Simulation summary

Crystal & Space group & Case & Theory & Remark & Magnetic moment [μ_B/atom] \\
\hline
Sc2WC2 & C2/m & - & r²SCAN & - & 0.00 \\
Zn$_{5}$Te$_{4}$Se & I$\bar{4}$ & - & r²SCAN & - & 0.00 \\
PrPtPdAl & P6$_{3}$mc & cell parameters taken from PrPtPdIn & GGA-PBEsol & - & 0.55 \\
Ca$_{2}$FeSbO$_{6}$ & P2$_{1}$/m & - & r²SCAN & - & 0.00 \\
Mg$_{8}$Hg$_{4}$Ti$_{8}$O$_{11}$ & P$\bar{3}$m1 & - & r²SCAN & the magnetic order is undecided & 0.00 \\
FeVSb$_{2}$O$_{8}$F$_{2}$ & P$\bar{1}$ & - & HSE & - & 0.21 \\
AmZn$_{5}$ & P6/mmm & - & r²SCAN & - & 0.00 \\
MnNi$_{2}$Cu & I4/mmm & (100) face, d$_{slab}$ = 3.6 Å & GGA-PBEsol & - & 1.21 \\
LuWO4 & P2/c & - & r2SCAN+U & - & 0.00 \\
NaCl-type stannous sulfide & - & - & r²SCAN & - & 0.00 \\
Ba$_{3}$Sr$_{3}$Ca & C2/m & - & r²SCAN & - & 0.00 \\
Fe3InSn2 & P6/mmm & - & r²SCAN & - & 0.00 \\
manganese(II) orthogermanate & - & (010) thin film, ca. 14 Å thick, outermost manganese exchanged for cobalt & HISS & - & 1.24 \\
CoAuF$_{5}$ & C2/c & - & r2SCAN+U & - & 0.00 \\
MoSbF$_{6}$ & R$\bar{3}$ & - & GGA-PBEsol & - & 0.38 \\